Calculated properties

r2SCAN shifted to the HSE06 gap predicts that monoclinic K2HAsO4·6H2O in Cc has a zero-frequency electronic refractive index of 1.48, an electronic contribution to the dielectric constant of 2.19, a refractive index n (λ = 589 nm) of 1.49, a birefringence in the long-wavelength limit of 0.014, a birefringence Δn at 589 nm of 0.015 and an Abbe number of 69. r2SCAN+rVV10 shifted to the HSE06 gap predicts that monoclinic C34H20 in C2 has a zero-frequency electronic refractive index of 1.93, an electronic contribution to the dielectric constant of 3.71, a refractive index n (λ = 589 nm) of 2.08, a birefringence in the long-wavelength limit of 0.480, a birefringence Δn at 589 nm of 0.616 and an Abbe number of 5.4. r2SCAN+rVV10 shifted to the HSE06 gap predicts that Rb2Li2GeS4 in C2/c has a zero-frequency electronic refractive index of 1.96, an electronic contribution to the dielectric constant of 3.84, a refractive index n (λ = 589 nm) of 2.02, a birefringence in the long-wavelength limit of 0.029, a birefringence Δn at 589 nm of 0.032 and an Abbe number of 22. r2SCAN+rVV10 shifted to the HSE06 gap predicts that C13H8CuF3N2Se in C2/m has a zero-frequency electronic refractive index of 1.94, an electronic contribution to the dielectric constant of 3.75, a refractive index n (λ = 589 nm) of 2.10, a birefringence in the long-wavelength limit of 0.486, a birefringence Δn at 589 nm of 0.699 and an absorption threshold for vertical transitions at α = 1 μm⁻¹ of 1.97 eV.